Calculated properties

When Ga4V2Hf (I4/mmm) is calculated with DFT (r2SCAN), the average Bader charge of Hf is 1.43 e, the average Bader charge of V is 0.72 e and the average Bader charge of Ga is -0.72 e. We ran r²SCAN+rVV10 on YSb3 (Pmm2) and found that its average Bader charge of Y is 1.75 e and its average Bader charge of Sb is -0.58 e. We ran DFT (r2SCAN) on Pd12Cr3V (P4/mmm) and found that its average Bader charge of V is 1.29 e, its average Bader charge of Cr is 1.01 e and its average Bader charge of Pd is -0.36 e. When In3La5 (I4/mcm) is calculated with DFT (r2SCAN), the average Bader charge of La is 1.02 e and the average Bader charge of In is -1.70 e. When GaPt4Mg3 (I4/mmm) is calculated with DFT (r2SCAN), the average Bader charge of Mg is 1.63 e, the average Bader charge of Pt is -1.39 e and the average Bader charge of Ga is 0.68 e. When NiCoZr6 (I4/mmm) is calculated with DFT (r2SCAN), the average Bader charge of Zr is 0.52 e, the average Bader charge of Co is -1.38 e and the average Bader charge of Ni is -1.46 e. We ran DFT (r2SCAN) on YbCs2F5 (C2/m) and found that its average Bader charge of Cs is 0.92 e, its average Bader charge of Yb is 2.30 e and its average Bader charge of F is -0.83 e. When NiTb3Si2 (Pnma) is calculated with DFT (r2SCAN), the average Bader charge of Tb is 1.42 e, the average Bader charge of Ni is -0.99 e and the average Bader charge of Si is -1.64 e. We ran r²SCAN+rVV10 on HgAg2Rb3Cl9 (P-3m1) and found that its average Bader charge of Rb is 0.89 e, its average Bader charge of Ag is 0.83 e, its average Bader charge of Hg is 0.95 e and its average Bader charge of Cl is -0.59 e. We ran DFT (r2SCAN) on AlPd4Y2Si3 (P-4m2) and found that its average Bader charge of Y is 1.78 e, its average Bader charge of Pd is -1.42 e, its average Bader charge of Al is 1.73 e and its average Bader charge of Si is 0.13 e. When SnTl2Cl2F2 (I4/mmm) is calculated with r²SCAN+rVV10, the average Bader charge of Tl is 0.77 e, the average Bader charge of Sn is 1.57 e, the average Bader charge of Cl is -0.72 e and the average Bader charge of F is -0.84 e. We ran DFT (r2SCAN) on AuPd5Mg2 (Pbam) and found that its average Bader charge of Mg is 1.63 e, its average Bader charge of Pd is -0.52 e and its average Bader charge of Au is -0.66 e.